Simulation summary

formula; symmetry; functional; remark; result
orthorhombic IBr; Cmcm, orthorhombic; HSE06+D3; -; "unit cell volume 285.5 Å³; number of atoms in the cell 8"
Ag2TlBSe4; I-4; PET-OMAD-S (machine-learned potential); -; unit cell volume (16 atoms) 373.2 Å³
SiCl3; C2/m; r2SCAN+D4; -; "unit cell volume 465.0 Å³; number of atoms in the cell 16"
CaHOBr; P63mc; PBEsol; -; unit cell volume (Z = 2) 134.5 Å³
trigonal Al6N5Sb; P3m1, trigonal; PBE; -; "unit cell volume 158.2 Å³; number of formula units Z 1; volume per atom 13.18 Å³"
rhombohedral NiIn2SnO6; R3, rhombohedral; r²SCAN; -; unit cell volume (hexagonal axes, Z = 3) 355.7 Å³
AgYPo2; R-3m; r²SCAN; -; "unit cell volume (hexagonal axes) 378.2 Å³; number of formula units Z 3"
rhombohedral B2Al3P2As3; R3m, rhombohedral; r²SCAN; -; unit cell volume (hexagonal axes, 30 atoms) 547.2 Å³
orthorhombic AgAu5Al4; Immm, orthorhombic; r²SCAN; -; "unit cell volume (Z = 2) 351.4 Å³; volume per atom 17.57 Å³"
hexagonal VSn; P6/mmm, hexagonal; PET-OMAD-S (machine-learned potential); -; "unit cell volume 114.8 Å³; number of formula units Z 3"
Ca3WO6; P21/c; HSE06+D3; -; unit cell volume (20 atoms) 249.6 Å³
tetragonal MoPd8; I4/mmm, tetragonal; PET-OMat-S (machine-learned potential); -; "unit cell volume 273.4 Å³; number of atoms in the cell 18; volume per atom 15.19 Å³"
monoclinic Sc4Ga3Si5; Cm, monoclinic; PBEsol; -; "unit cell volume 401.3 Å³; number of atoms in the cell 24; volume per atom 16.72 Å³"
Ba2ZrSnO6; P4/mmm; PBEsol; -; "unit cell volume 143.1 Å³; number of atoms in the cell 10"
ZrVSi; P4/nmm; r²SCAN; -; unit cell volume (Z = 2) 97.92 Å³
NH4NaI2; F-43m; r2SCAN+rVV10; -; "unit cell volume 581.1 Å³; number of formula units Z 4"
trigonal GeSb4STe6; P-3m1, trigonal; r2SCAN+rVV10; -; "unit cell volume 366.7 Å³; number of atoms in the cell 12; volume per atom 30.56 Å³"
orthorhombic AuPbAlAs2; Pmmm, orthorhombic; PET-OMat-S (machine-learned potential); -; unit cell volume (5 atoms) 141.0 Å³
HgZnSe2; Pmc21; Stillinger-Weber (force field); -; "unit cell volume (8 atoms) 202.6 Å³; volume per atom 25.32 Å³"
trigonal PtBi2; P31m, trigonal; LDA; -; "unit cell volume 224.7 Å³; number of formula units Z 3"
hexagonal Zr4HfSiN2; P-6m2, hexagonal; r2SCAN+rVV10; -; "unit cell volume (8 atoms) 132.3 Å³; volume per atom 16.54 Å³"
hexagonal HfPtSi; P-62m, hexagonal; LAK; -; "unit cell volume 147.4 Å³; number of formula units Z 3"
orthorhombic Ta8Ga; Immm, orthorhombic; PBEsol; -; unit cell volume (Z = 2) 313.8 Å³
tetragonal LaLi5F8; I-4m2, tetragonal; PBEsol; -; "unit cell volume 306.4 Å³; number of atoms in the cell 28"
orthorhombic BaBiO2Cl; Cmcm, orthorhombic; r2SCAN+rVV10; -; "unit cell volume 430.2 Å³; number of atoms in the cell 20; volume per atom 21.51 Å³"
monoclinic NiMn(PO4)2; C2/m, monoclinic; r²SCAN; -; unit cell volume (Z = 2) 245.0 Å³
tetragonal Ba2HfZrO6; P4/mmm, tetragonal; PBE; -; "unit cell volume 150.0 Å³; number of atoms in the cell 10"
rhombohedral RbKBaSrBr6; R3, rhombohedral; LDA; doubtful: it relaxed to a cell whose proportions differ from the given one's by over 8%; "unit cell volume (hexagonal axes) 1072 Å³; number of formula units Z 3; volume per atom 35.73 Å³"
Ba3LaCu3O8; I4mm; r²SCAN; -; unit cell volume (30 atoms) 462.0 Å³
monoclinic Mg2STe; Cm, monoclinic; PET-OMat-S (machine-learned potential); -; "unit cell volume 452.0 Å³; number of atoms in the cell 16"
monoclinic MgAl2GeN4; Pc, monoclinic; r²SCAN; -; unit cell volume (16 atoms) 176.5 Å³
orthorhombic BaMgS2; Cmcm, orthorhombic; LDA; -; unit cell volume (Z = 4) 402.1 Å³